First-principles data

Calculations on CsNa2LaCl6 in R3 with r²SCAN+D3(BJ)-ATM yield a unit cell volume (hexagonal axes) of 899.8 Å³ and a number of atoms in the cell of 30. With r2SCAN, we obtain for TiV2Fe in No. 71 a unit cell volume (8 atoms) of 103.9 Å³. With PBE, we obtain for Cu in No. 225 a unit cell volume (4 atoms) of 47.95 Å³. Calculations on AlGa2N3 in I-4m2 with CHGNet 0.3.0 (machine-learned potential) yield a unit cell volume (Z = 2) of 136.1 Å³ and a volume per atom of 11.34 Å³. With PET-MAD-S 1.6 (machine-learned potential), we obtain for simple cubic Sb a unit cell volume of 29.29 Å³ and a number of atoms in the cell of 1. With PBEsol, we obtain for B2 MgTl a unit cell volume of 47.37 Å³ and a number of atoms in the cell of 2. With r²SCAN+U, we obtain for Mn3Nb(PO4)4 in No. 1 a unit cell volume of 295.7 Å³ and a number of formula units Z of 1. With r²SCAN+rVV10, we obtain for Rb2OsBr4F2 in C2/m a unit cell volume (Z = 2) of 499.9 Å³.